With r2SCAN with HSE06's shift, we obtain for amorphous Si₀.₆₈Y₀.₂Al₀.₁₂O₀.₅₇N₀.₈₅ (remark: a learned potential made the glass) a calculated Tauc gap of 4.55 eV and a refractive index at 633 nm of 1.944.
With HSE06 hybrid DFT, we obtain for NaCuInBr₆ [#5] a calculated least direct gap of 1.95 eV.
Calculations on ZrIrP [P-62m] with DFT-LDA yield an energy of formation of -1.2 eV per atom.
Calculations on ZnSi₃C₂N₂ [#115] with DD-r2SCANH with spin-orbit coupling yield an excess of the least direct gap over the band gap by DD-r2SCANH of 0.13 eV.
With r2SCAN with spin–orbit coupling, we obtain for NaHg₂O₂I [#180] a undoped conductivity over relaxation time (a, 900 K) of 0.00040 ×10¹⁸ per Ω m s and a undoped conductivity over relaxation time (c, 900 K) of 0.00013 ×10¹⁸ per Ω m s.
Calculations on SrGaAsO [#186] (at T = 300 K) with r2SCAN meta-GGA yield a lattice thermal conductivity of 8.7 W/(m K), an isotopically pure lattice thermal conductivity of 8.8 W/(m K), a lattice thermal conductivity in 100 nm grains of 5.8 W/(m K), a lattice thermal diffusivity of 4.9 mm²/s, an isochoric heat capacity of 1.79 MJ/(m³ K) and a heat capacity weighted anharmonic linewidth percent of frequency of 0.92.
With r2SCAN meta-GGA, we obtain for Ag2HfF6 [P-62m] (at 300 K) a cubic forces at classical thermal displacements percent of harmonic of 17, a four phonon percent of heat carrying phonons scattering of 23 and a tunnelling percent of conductivity of 25.
With r2SCAN meta-GGA, we obtain for the Ga_Hf defect in Hf₂Si [#140] (1/16 substitution) a substitution energy of 1.9 eV.